{"compound": "MnRu2PdCo2", "space_group": "P4mm", "system": "lattice parameters set to MnFe2PdCo2 values", "method": "r2SCAN+rVV10", "remark": "doubtful: it relaxed to a cell whose proportions differ from the given one's by over 8%", "average DOS within approximately ±0.2 eV of the Fermi level [states/eV per atom]": 0.968, "spin polarisation in the vicinity of the Fermi level [%]": 6.30, "largest local magnetic moment (spin contribution) [μB]": 3.750, "orbital moment m_orb of the most strongly magnetic element [μB]": 0.012}
{"compound": "Rh2IrSb", "space_group": "I4/mmm", "method": "HISS", "average DOS within approximately ±0.2 eV of the Fermi level [states/eV per atom]": 0.845, "mean magnitude of the group velocity on the Fermi surface [10⁵ m/s]": 3.710}